DFT results

Hf2S (P63/mmc) | anisotropic Eliashberg theory in r²SCAN | superconducting transition temperature from anisotropic Eliashberg theory with the r2SCAN functional: 0.0 K